Simulation summary

Task: estimate the DFT-r2SCAN result for Ba2PtTiO6 in #225 (T/K = 300).
Answer: 50% thermal conductivity accumulation frequency at 100 nm grain size 89 cm^-1 and 90% thermal conductivity accumulation frequency at 100 nm grain size 279 cm^-1

Task: estimate the HSE06+SOC result for holes in YMoN3 in #11.
Answer: (PF/τ)_max (300 K) 20 ×10¹⁰ W/(m K² s), (PF/τ)_max (600 K) 46 ×10¹⁰ W/(m K² s) and (PF/τ)_max (900 K) 61 ×10¹⁰ W/(m K² s)

Task: estimate the DFT-HSE06 result for Ta4Nb5 in #164.
Answer: electronic DOS in a window of about ±0.2 eV centered on the Fermi energy 1.097 states/eV per atom

Q: What does DFT-r2SCAN give for the (110) surface of ZnAl2Se4 in Fd-3m (ending in half a plane of Se over half a plane of Al, half a plane of Se and ZnAlSe2)?
A: The displacement of surface selenium atoms away from the middle of the slab is 0.22 Å.

Q: What does r2SCAN+rVV10 give for La3PS2 in #71?
A: The hyperbolic spectral bandwidth Δ(ħω) is 0.00 eV and the average interband contribution to Im(ε) in the 800–2500 nm range is 1.5.

Task: estimate the DFT-r2SCAN result for Bi2OF4 in #15.
Answer: bulk modulus divided by modulus of rigidity 1.86, longitudinal sound velocity v_L 3.27 km/s, transverse wave speed c_T 1.83 km/s, mean sound velocity v_m 2.04 km/s, Debye temperature T_D 251 K and minimum lattice thermal conductivity κ_min 0.66 W/mK

Q: What does r2SCAN+rVV10 give for a random alloy of B0.875Al0.125N in #194 (remark: The cell didn't keep the structure that is given, since its atoms moved up to 1.1 Å from their sites, so its values are those of a distorted form)?
A: The heat of mixing is 128.9 meV/atom, the interaction parameter of mixing Ω_mix is 2.357 eV per shared site, the mass per unit volume is 2.39 g cm⁻³ and the (V − V_Vegard)/V_Vegard is 2.2 %.

Q: What does r2SCAN+rVV10 give for AgCuSnTe3 in #11?
A: The shear modulus μ is 11.6 GPa, the modulus of elasticity is 31.8 GPa, the Poisson's coefficient ν is 0.37, the mass per unit volume is 7.15 g cm⁻³, the inverse volume compressibility is 33.9 GPa and the universal anisotropic index is 13.

Task: estimate the r2SCAN+U shifted to the HSE06 gap result for CrF2 in P21/c.
Answer: direct optical absorption onset E_onset at 1 μm⁻¹ 4.01 eV, theoretical excess of the optical onset over the energy gap 0.27 eV, direct optical absorption onset E_onset at 10 μm⁻¹ 5.14 eV, 589 nm absorption coefficient due to k-conserving transitions 0.00 per μm and maximum theoretical PV efficiency for a 0.5-micrometer-thick absorber (direct absorption only) 0.0 %

Q: What does r2SCAN+rVV10 give for tetragonal Bi2O2Se (103) with a rhombohedral Sr2NBr (10-14) overlayer?
A: The separation work is 1.19 J m⁻², the shortest interatomic distance across the interface is 2.37 Å and the interfacial dipole energy is -2.60 eV.

Task: estimate the DFT-r2SCAN result for HfVCAs in #186.
Answer: average volume per atom 14 A^3/atom

Task: estimate the DFT-r2SCAN result for MoNiIr2 in #139.
Answer: product of resistivity and electron mean free path along the least favourable axis 8.32 ×10⁻¹⁶ Ω m² and spin polarisation of the current 2 %

Task: estimate the r2SCAN+rVV10 result for C12H8Cl2N4Ni in P21/c.
Answer: band gap pressure coefficient 49.8 meV/GPa, theoretical volumetric deformation potential of the energy gap -0.53 eV, theoretical logarithmic volume derivative of the minimum direct bandgap -0.64 eV, fractional change in magnetic moment per fractional change in volume 0.03 and inverse volume compressibility 10.7 GPa

Q: What does r2SCAN+rVV10 with HSE06 band edges give for nickel at the tantalum position (Ni_{Ta}) in Ag3TaS4 in #215 (at the chemical potential limit most favorable to the defect) (remark: further charges may be stable)?
A: The formation energy (E_F = E_g/2) is 2.44 eV.

Task: estimate the DFT-r2SCAN result for Ti2Co6C in #225.
Answer: unscreened plasma frequency 2.19 eV, root-mean-square Fermi velocity 2.74 ×10⁵ m/s, ρλ 28.4 ×10⁻¹⁶ Ω m² and spin polarisation of the current -81 %

Q: What does DFT-r2SCAN give for LiBaGdO3 in #63?
A: The ⟨q_Bader⟩(Li) is 0.86 e, the ⟨q_Bader⟩(Ba) is 1.54 e, the ⟨q_Bader⟩(Gd) is 2.05 e and the ⟨q_Bader⟩(O) is -1.48 e.

Task: estimate the DFT-r2SCAN result for W2Rh3Ir3 in #38.
Answer: W 5d PDOS per atom integrated over occupied states 4.8, tungsten 5d band centre (filled states only, Fermi level at zero) -3.83 eV, Rh 4d PDOS per atom integrated over occupied states 8.2, rhodium 4d band centre (filled states only, Fermi level at zero) -3.56 eV, Ir 5d PDOS per atom integrated over occupied states 7.8 and iridium 5d band centre (filled states only, Fermi level at zero) -4.10 eV

Q: What does MACE-MPA-0 (machine-learned potential) give for HfTiAl6 in #123?
A: The lowest zone-center optical phonon frequency (negative if imaginary) is 121.0 cm^-1.

Q: What does DFT-HSE06 give for Ba3CaBi2O9 in #71?
A: The theoretical minimum direct energy gap is 1.88 eV, the theoretical band-gap energy (incl. SOC) is 1.93 eV and the theoretical minimum direct band gap with spin-orbit coupling is 1.93 eV.

Q: What does DFT-r2SCAN give for Ni5ZnGa2 in Cmmm?
A: The Ga 4p PDOS per atom integrated over occupied states is 2.6 and the gallium 4p band centre (filled states only, Fermi level at zero) is -4.36 eV.

Q: What does DFT-r2SCAN give for Be2Al3BO8 in P21/m?
A: The shear modulus μ is 161 GPa and the modulus of elasticity is 395 GPa.

Task: estimate the DFT (LDA) result for TiVNiSi3 in #38 (in the TiNbNiSi3 lattice).
Answer: electronic DOS in a window of about ±0.2 eV centered on the Fermi energy 0.728 states/eV per atom

Q: What does DFT-PBEsol give for CdHgZn3S5 in #160 (remark: doubtful: the k-mesh, or the interpolation on it, may be too coarse)?
A: The c-axis component of the lattice thermal conductivity tensor at 300 K is 1.076 W/mK.

Task: estimate the DFT-r2SCAN result for LiCuMg11Zn15Te27 in R3m.
Answer: net spin moment 0.0 μ_B/atom